PbSnTe2 [R-3m, no. 166]; PBEsol+SOC; volume of the unit cell (hexagonal axes, 12 atoms): 386.2 Å³; volume per atom: 32.18 Å³